Compound & Symmetry & System & Theory & Remark & Result \\
\hline
Cs$_2$NaAsBrCl$_5$ & I4mm, tetragonal & - & r²SCAN-L & - & volume 29 Å³/atom \\
R-3m LiCoO2(10-14) on P312 SrGeTeO6(11-20), fit 2 & - & - & r²SCAN+rVV10 & - & work of separation 2.08 J/m²; shortest distance across 1.83 Å; interface dipole -0.694 eV \\
Sn7Te10 & R-3m & - & r²SCAN+rVV10 & - & wavelength (dip in reflectance) 600 nm; reflectance (dip in reflectance) 42 % \\
Hf-Pd compound Hf$_2$Pd$_3$ & C2/m, monoclinic & - & r2SCAN & - & interband ε2 (0.5 eV) 51; interband ε2 (0.75 eV) 48; interband ε2 (1 eV) 30; interband ε2 (1.25 eV) 21; interband ε2 (1.5 eV) 15; interband ε2 (2 eV) 11 \\
RbAuC$_2$ (rubidium gold carbide) & P4/mmm, tetragonal & - & LDA & - & formation energy 0.4 eV/atom \\
Cd$_6$GaCr$_{16}$GeAsS$_{31}$(010) slab & Cm, monoclinic & - & r2SCAN & may be polar & surface energy 0.9 J/m2 \\
Sc$_4$AsP$_2$ & Cmcm, orthorhombic & - & r2SCAN & - & field gradient Vzz (As) 8.32 ×10²¹ V/m²; field gradient's asymmetry (As) 0.54; quadrupole coupling size (As) 62.6 MHz; highest NQR line (As) 32.8 MHz; field gradient Vzz (P) -0.70 ×10²¹ V/m²; field gradient's asymmetry (P) 0.72 \\
Na$_2$Ag$_3$Br$_8$ (sodium silver bromide) & C2/m, monoclinic & - & r²SCAN+rVV10 & - & field gradient Vzz (Na) -0.35 ×10²¹ V/m²; field gradient's asymmetry (Na) 0.22; quadrupole coupling size (Na) 0.874 MHz; highest NQR line (Na) 0.441 MHz \\
Nb-W-Mo compound Nb$_2$W$_3$Mo$_4$ & P$\bar{3}$m1, trigonal & - & r2SCAN & - & colour CIELAB (L*) 80; colour CIELAB (a*) 3; colour CIELAB (b*) 0.00; colour CIELAB (C*) 3 \\
La-Co-Pd compound LaCo$_3$Pd$_2$ & Cmmm, orthorhombic & -2% uniaxial strain along [010] & PBEsol & - & lowest optical phonon at the zone centre (negative if imaginary) 73.23 cm⁻¹ \\
Li$_2$GeWO$_6$ & R3, rhombohedral & - & r2SCAN & - & nearest neighbours (Ge–O) 1.82 Å; nearest neighbours (W–O) 1.85 Å; nearest neighbours (Li–O) 2.07 Å \\
Mg-Ru-Ga compound MgRu$_2$Ga$_2$ & P4/mbm, tetragonal & - & r2SCAN & metallic, and in good metals electrons carry most of the heat & bulk over shear modulus 2.05; longitudinal sound speed 5.74 km/s; transverse sound speed 3.12 km/s; mean sound speed 3.48 km/s; Debye temperature 424 K; minimum lattice thermal conductivity 1.1 W/(m K) \\
Rb2SrI2Cl2 & I4/mmm & - & r²SCAN+rVV10 & - & electrons per atom (filled shells, Rb 4p) 6.0; band centre from the valence band top (filled shells, Rb 4p) -9.74 eV; electrons per atom (filled shells, I 5p) 5.7; band centre from the valence band top (filled shells, I 5p) -0.44 eV; electrons per atom (filled shells, Cl 3p) 5.8; band centre from the valence band top (filled shells, Cl 3p) -2.30 eV \\
ZrTaMn$_2$Ir$_2$Al$_2$ & P$\bar{4}$m2, tetragonal & - & r²SCAN + spin-orbit coupling & - & orbital moments (spins along a, Ir) -0.008 μB \\
GeIr2Se5 & P2/m & electrons & r²SCAN + spin-orbit coupling & The undoped crystal's own electrons and holes change the coefficient by 10 μV/K or more up to 10¹⁸ per cm³ at 600 K and up to 10¹⁹ at 900 K, and the second set's often at heavier doping and lower temperature too. Those values hang on the gap, and on giving electrons and holes the same relaxation time. r2SCAN usually makes a gap too narrow. HSE06 gives these bands a gap of 1.30 eV & Seebeck coefficient at 900 K (doping 1e+18 per cm³) -277 μV/K; Seebeck coefficient at 900 K (doping 1e+19 per cm³) -406 μV/K; Seebeck coefficient at 900 K (doping 1e+20 per cm³) -247 μV/K; Seebeck coefficient at 900 K (doping 1e+21 per cm³) -90 μV/K \\
Cu$_2$MgSnSe$_4$ (copper magnesium tin selenide) & I$\bar{4}$, tetragonal & magnesium-on-tin antisite (MgSn), in the growth that favours it most & r²SCAN with HSE06 band edges & further charges may be stable & formation energy with Fermi level at valence band top (charge -1) 2.29 eV; formation energy with Fermi level at valence band top (charge -2) 2.60 eV \\
Bi4Si3O12 & I-43d & Co substituting for Bi, 1 in 8 & HISS & - & calculated gap between filled and empty levels 3.048 eV; net spin moment of the cell 4 μB; largest spin moment on one atom 3.077 μB \\
PbAl$_2$GeO$_6$ & C2/c, monoclinic & - & r2SCAN & - & nearest neighbours (Ge–O) 1.73 Å; nearest neighbours (Al–O) 1.75 Å; nearest neighbours (Pb–O) 2.53 Å \\
Cs$_2$KYbBr$_6$ (cesium potassium ytterbium bromide) & Fm$\bar{3}$m, cubic & - & r²SCAN+rVV10 & - & magnetic moment 0.0 μB/atom \\
Zn$_4$InAs$_3$ (zinc indium arsenide) & R$\bar{3}$m, rhombohedral & - & r2SCAN & - & daylight through a 10 nm film 23 %; width of hyperbolic range 0.02 eV; mean interband ε2 from 800 to 2500 nm 4.3 \\
cubic Cs$_2$NaAlF$_6$ & - & - & PBEsol & - & lowest optical phonon at the zone centre (negative if imaginary) 81.95 cm⁻¹ \\
Tutton salt Cs$_2$Co(SO$_4$)$_2$·6H$_2$O & - & - & HSE06 & - & calculated band gap 5.1 eV \\
Y-Cu-Zn-Ga compound Y$_2$Cu$_3$ZnGa$_4$ & P$\bar{4}$m2, tetragonal & - & r2SCAN & - & unscreened plasma energy of free electrons 5.81 eV; least unscreened plasma energy over polarisations 5.53 eV; lowest plasmon 13.96 eV; plasmonic quality −ε1/ε2 at 633 nm 0.50; sunlight absorbed by an opaque piece 37 %; daylight through a 10 nm film 35 % \\
tetragonal ZnGa$_2$S$_4$(100) with a cubic Au(100) overlayer, fit 2 & - & - & r²SCAN+rVV10 & this method failed a lab check: work of separation & work of separation 0.911 J/m² \\